DFT results

Crystal, System, Functional, Average nearest-neighbor distance ⟨dNN⟩ [angstrom], Minimum first-shell coordination distance d_min of N [angstrom], Longest N bond length in the first coordination shell [angstrom]
cubic Cu3N, shear strain of +3.6% between the [001] and [110] directions, r2SCAN, 1.894, 1.894, 1.894